Calculated properties

Ag1 Cu1 Se4 Sr2 (C2/m) was studied in r²SCAN, where its cell volume V (16 atoms) equals 435.0 Å³ and its volume per atom equals 27.19 Å³.
Within LAK, 3R-CaSi2 (R-3m) is found to have a conventional cell volume (hexagonal axes, Z = 3) of 202.7 Å³ and a volume per atom of 22.52 Å³.
Cl1 Mg3 Ru1 Y3 (P4/nmm) was studied in r2SCAN+rVV10, where its volume of the conventional unit cell (16 atoms) equals 382.4 Å³.
Cd3 S1 Se5 Sn2 Zn1 (P3m1) was studied in PBE, where its unit-cell volume (12 atoms) equals 363.1 Å³.
InCr2BS6 (C2/m) was studied in r2SCAN+rVV10, where its unit cell volume equals 1509 Å³, its number of formula units Z equals 8 and its volume per atom equals 18.86 Å³.
Within r²SCAN, Li2 O2 Pd1 (I4/mmm) is found to have a unit cell volume of 97.00 Å³ and a number of formula units Z of 2.
B6 Nb3 Pd2 Rh4 (P1) was studied in r²SCAN, where its unit cell volume (15 atoms) equals 171.2 Å³ and its volume per atom equals 11.41 Å³.
Within LAK, In2 N4 Sn1 Zn1 (Pm) is found to have a conventional cell volume (8 atoms) of 121.2 Å³ and a volume per atom of 15.15 Å³.
Within r²SCAN, LiFe6Sn2Ge4 (P6/mmm) is found to have a conventional cell volume (Z = 1) of 192.9 Å³.
Within r2SCAN+rVV10, Ba1 Li4 Sb2 (R-3m) is found to have a cell volume (hexagonal axes, Z = 3) of 515.6 Å³.
Ga1 In3 N4 (Pm) was studied in GFN1-xTB (tight binding), where its cell volume V equals 128.8 Å³ and its number of formula units Z equals 1.
Within r²SCAN, W15CoB16 (C2) is found to have a cell volume V (Z = 2) of 654.7 Å³.
ZrPtGe2 (P4/nmm) was studied in r²SCAN, where its volume of the unit cell (8 atoms) equals 139.0 Å³.
Within r²SCAN, C2 O1 Ti3 (C2/m) is found to have a volume of the unit cell of 240.4 Å³ and a number of formula units Z of 4.
Within HSE06, Br4 Hf1 I2 Rb2 (C2/m) is found to have a unit cell volume (18 atoms) of 721.5 Å³ and a volume per atom of 40.08 Å³.
KYS2 (R-3m) was studied in r2SCAN+D3(BJ), where its cell volume (hexagonal axes, Z = 3) equals 304.7 Å³.
RuTe2 (Pa-3) was studied in SevenNet-0 (machine-learned potential), where its unit cell volume equals 270.8 Å³, its number of atoms in the cell equals 12 and its volume per atom equals 22.56 Å³.
Within r2SCAN+U, Bi1 Cr2 Cu1 O8 (I-4m2) is found to have a volume of the conventional unit cell (24 atoms) of 311.5 Å³ and a volume per atom of 12.98 Å³.
La3 N1 Zn1 (P4/mmm) was studied in WC, where its conventional cell volume (Z = 1) equals 117.8 Å³.
Within PET-MAD-S 1.6 (machine-learned potential), Ge3 Si1 Ti1 W1 (C2) is found to have a cell volume (12 atoms) of 178.3 Å³.
Within r2SCAN+rVV10, Bi2 In1 Ni3 Y1 Zr2 (Imm2) is found to have a cell volume (18 atoms) of 365.6 Å³ and a volume per atom of 20.31 Å³.
Within CHGNet 0.3.0 (machine-learned potential), D022 VNi₃ is found to have a cell volume (8 atoms) of 89.18 Å³ and a volume per atom of 11.15 Å³.
C2 K6 O7 (R-3) was studied in r²SCAN, where its cell volume (hexagonal axes, 45 atoms) equals 779.4 Å³ and its volume per atom equals 17.32 Å³.
Within r²SCAN, Cr1 Ru2 Zn1 (P4/mmm) is found to have a cell volume V of 51.85 Å³ and a number of formula units Z of 1.